First-principles data

When TiRu5 (#65) is calculated with r²SCAN, the formation energy per atom is -0.12 eV per atom. When LaYZr2S6 (#11) is calculated with r²SCAN, the formation energy per atom is -2.12 eV per atom. We ran DFT-LDA on TaW3Nb2 (#35) (remark: doubtful: it includes the strain energy of another functional's geometry) and found that its formation energy per atom is -0.02 eV per atom. When HfTi2S3Se2Te (Cm) is calculated with rVV10, the formation energy per atom is -1.26 eV per atom. We ran TM on C12H14N2O2Te4 (#14) (remark: doubtful: it includes the strain energy of another functional's geometry) and found that its formation energy per atom is -0.07 eV per atom. When BiCu3S4 (I-42m) is calculated with r²SCAN, the formation energy per atom is -0.29 eV per atom. We ran r²SCAN on TiMo3As4 (#6) and found that its formation energy per atom is -0.47 eV per atom. We ran r2SCAN+rVV10 on LaCrSb3 (#57) and found that its formation energy per atom is -0.66 eV per atom. We ran r2SCAN+rVV10 on Hg2SeS (#122) and found that its formation energy per atom is -0.21 eV per atom. We ran r²SCAN on TaWB2 (#26) and found that its formation energy per atom is -0.63 eV per atom. When TiFe6Al5 (#12) is calculated with r²SCAN, the formation energy per atom is -0.22 eV per atom. When Li8CaMg7P8 (#216) is calculated with r2SCANh, the formation energy per atom is -0.93 eV per atom. We ran r2SCAN+rVV10 on C10H22N4O8 (#1) and found that its formation energy per atom is -0.56 eV per atom. When TiAgAl2 (#187) is calculated with HSE (remark: doubtful: it includes the strain energy of another functional's geometry), the formation energy per atom is -0.23 eV per atom. When SrCa6O(PO4)4 (#166) is calculated with r²SCAN, the formation energy per atom is -3.15 eV per atom. When BaMgC4 (#65) is calculated with DFT-LDA (remark: doubtful: it includes the strain energy of another functional's geometry), the formation energy per atom is 0.51 eV per atom. We ran r²SCAN on LiCu3ZnSi2S7 (#9) and found that its formation energy per atom is -0.74 eV per atom. We ran mBEEF on PdPtNiSi3 (#25) and found that its formation energy per atom is -0.31 eV per atom. When C6H5FN2 (P-1) is calculated with rVV10, the formation energy per atom is -0.23 eV per atom. We ran r²SCAN on YMg6Zn2 (#123) and found that its formation energy per atom is -0.12 eV per atom. When Y5Zr2N6F2 (#166) is calculated with r2SCAN+rVV10, the formation energy per atom is -2.42 eV per atom. We ran r²SCAN on Ta2Co5Ir (#123) and found that its formation energy per atom is -0.19 eV per atom. When Zn2GeN2 (#1) is calculated with r²SCAN, the formation energy per atom is -0.22 eV per atom. When Y6ZnTe3S2 (#12) is calculated with r2SCAN+rVV10, the formation energy per atom is -1.63 eV per atom.